BaZnAsF (space group P4/nmm) | r²SCAN | (s11 + s12) at T = 0 K 10.1 1/TPa | elastic compliance S13 at 0 K -5.03 1/TPa | elastic compliance S33 at 0 K 18.4 1/TPa
MgZnSi₂P₄ (space group I4̄) | r²SCAN | (s11 + s12) at T = 0 K 8.72 1/TPa | elastic compliance S13 at 0 K -4.86 1/TPa | elastic compliance S33 at 0 K 13.9 1/TPa
AlB2-type HfB2 (space group P6/mmm) | r²SCAN | (s11 + s12) at T = 0 K 1.65 1/TPa | elastic compliance S13 at 0 K -0.44 1/TPa | elastic compliance S33 at 0 K 2.46 1/TPa
HfGe2 (space group Cmcm) | r²SCAN | elastic compliance S11 at 0 K 6.01 1/TPa | elastic compliance S22 at 0 K 7.42 1/TPa | elastic compliance S33 at 0 K 5.38 1/TPa | elastic compliance S12 at 0 K -1.92 1/TPa | elastic compliance S13 at 0 K -1.53 1/TPa | elastic compliance S23 at 0 K -1.70 1/TPa
LiBC (space group P6₃/mmc) | r²SCAN | (s11 + s12) at T = 0 K 1.37 1/TPa | elastic compliance S13 at 0 K 0.06 1/TPa | elastic compliance S33 at 0 K 5.14 1/TPa
Sr3CaIrO6 (space group R-3c) | r²SCAN | (s11 + s12) at T = 0 K 4.78 1/TPa | elastic compliance S13 at 0 K -1.39 1/TPa | elastic compliance S33 at 0 K 5.11 1/TPa